Q: What does r2SCAN give for PmPt$_{2}$B$_{2}$C in I4/mmm?
A: The shear modulus of elasticity is 96 GPa and the Young's modulus (Y) is 249 GPa.

Task: estimate the LDA result for W2GeSi in Fm-3m.
Answer: heat of formation 0.2 eV per atom

Task: estimate the HSE06 result for the ($\mathrm{S_{O}}$ + $\mathrm{Ga_{i}}$) complex in β-gallium(III) oxide (remark: S_O–Ga_i(+7) may not be converged).
Answer: spin magnetic moment in the +7 charge state 0 Bohr magnetons

Q: What does r²SCAN+rVV10 give for UBi3K3Te8 in R-3m?
A: The formation energy relative to the convex hull is 32 meV per atom, the cohesive energy E$_{c}$ is 3.19 eV per atom, the ρ is 5.77 g/cc and the SOC-corrected formation energy is -0.708 eV per atom.

Q: What does r2SCAN give for monoclinic zirconium dioxide?
A: The heat of formation is -3.7 eV per atom.
As measured, ZrO2 (P21/c) has a formation enthalpy of -1101 kJ/mol (monoclinic).

Task: estimate the r2SCAN result for Mo$_{5}$CrSi$_{2}$ in P-4m2.
Answer: imaginary part of the interband dielectric function at 0.5 eV 74, imaginary part of the interband dielectric function at 0.75 eV 51, imaginary part of the interband dielectric function at 1 eV 43, imaginary part of the interband dielectric function at 1.25 eV 31, imaginary part of the interband dielectric function at 1.5 eV 31 and imaginary part of the interband dielectric function at 2 eV 36

Task: estimate the r²SCAN+U result for NiIn$_{3}$O$_{6}$ in R3.
Answer: ρ 7.01 g/cc and energy above the convex hull of competing phases 93 meV per atom

Q: What does PBEsol+DMFT give for YMnCo$_{4}$ in F-43m?
A: The maximum dynamically screened moment of a d shell in the paramagnetic state is 3.790 Bohr magnetons and the maximum short-time (τ = 0) d-shell moment is 3.900 Bohr magnetons.

Q: What does r²SCAN+rVV10 give for La$_{2}$Mn$_{2}$Se$_{5}$ in Ima2?
A: The electron DOS effective mass is 1.9 m₀, the N$_{C}$ (300 K) is 6.6e+19 per cm³, the energy distance to the next-lowest conduction band with the same spin orientation is 0.03 eV, the effective mass of holes is 0.52 m₀, the m*$_{DOS}$,h is 1.4 m₀ and the effective density of states at the valence band edge at 300 K is 4.1e+19 per cm³.

Q: What does r2SCAN give for Pd3GaAs in Pmc21?
A: The Re(ε) at 633 nm is -3.9 and the imaginary relative permittivity (2nk) at 633 nm is 19.

Task: estimate the r2SCAN result for VMo$_{4}$Ir$_{5}$ in P4/mmm.
Answer: V$_{zz}$(V) 1.03 ×10²¹ V/m², V quadrupolar asymmetry parameter η$_{Q}$ 0.00, V quadrupolar coupling magnitude 1.29 MHz and position of the highest-frequency peak in the vanadium NQR spectrum 0.277 MHz

Q: What does HSE06 with spin–orbit coupling give for Ca$_{2}$Sb in I4/mmm?
A: The Seebeck coefficient at zero doping and T = 300 K is -195 μV/K, the Seebeck coefficient at zero doping and T = 600 K is -190 μV/K and the Seebeck coefficient at zero doping and T = 900 K is -184 μV/K.